Compound & Space group & Theory & Result \\
\hline
FePbF6 & R-3 & PET-OMat-S (machine-learned potential) & unit cell volume (hexagonal axes) 401.9 Å³; number of formula units Z 3; volume per atom 16.75 Å³ \\
CsScCdCl6 & P312 & HSE & volume of the conventional unit cell (Z = 1) 305.9 Å³; volume per atom 33.99 Å³ \\
cubic K3Sb & Fm-3m & WC & conventional cell volume (16 atoms) 585.1 Å³ \\
Na5InS4 & No. 4 & r²SCAN & unit cell volume (Z = 2) 478.0 Å³ \\